| Crystal | Symmetry | Method | Cell volume V (24 atoms) [Å³] |
|---|---|---|---|
| InVO4 | Cmcm, orthorhombic | BLYP | 355.5 |